Simulation summary

| Crystal | Space group | Theory | V_zz at the O nucleus [×10²¹ V/m²] | O-site field-gradient asymmetry parameter | Modulus of the oxygen nuclear quadrupole coupling e²Qq/h [MHz] | Highest-frequency O NQR line [MHz] |
|---|---|---|---|---|---|---|
| C₁₇H₁₁Cl₂N₃O | P1̄ | r2SCAN+rVV10 | -17.6 | 0.17 | 10.9 | 3.25 |